DFT results

- N2OSi2 (space group Cmc21), N on the Si site: r2SCAN with HSE06 band edges zero-phonon line for hole capture in charge state -1 3.36 eV, Franck–Condon shift for hole capture at charge -1 1.71 eV, avg. phonon energy (h⁺ capture at q = -1) 52 meV, classical barrier ΔEb for non-radiative hole capture in the -1 charge state 0.40 eV, luminescence peak if a centre of charge -1 captures a hole radiatively 1.65 eV, spectral width of the emission at room temperature (h⁺ capture, initial q = -1) 0.80 eV
- FeNiPd (space group C2/m): r2SCAN E_form -0.08 eV/atom
- CaMg14O16V (space group P4/mmm): r2SCAN+U shifted to the HSE06 gap RI at 589 nm (polarization ⊥ c) 1.76, nc(589 nm) 1.78
- Pb4SSeTe2 (space group R-3m): r2SCAN+rVV10 V/N 30.8 Å3/atom